Measurements on BaTa2O6 (hexagonal, P6/mmm) find a density of 7.65 g/cm³ (experimental density). When barium metatantalate (BaTa2O6) in #74 is calculated with GGA-PBE, the density is 6.56 g/cm³, the energy above competing phases is 106 meV/atom and the cohesive energy is 7.01 eV/atom.
When yttrium nickel carbide (YNiC) in #123 is calculated with r²SCAN, the density is 5.79 g/cm³, the energy above competing phases is 97 meV/atom, the cohesive energy is 5.84 eV/atom and the states at Fermi level is 0.50 per eV per atom.
We ran r²SCAN on potassium aluminum telluride (KAlTe2) in #122 and found that its density is 3.67 g/cm³, its energy above competing phases is 38 meV/atom and its cohesive energy is 3.18 eV/atom.
When Ag2TeCl6 in P-31m is calculated with r²SCAN+rVV10, the density is 4.16 g/cm³, the energy above competing phases is 21 meV/atom and the cohesive energy is 2.58 eV/atom.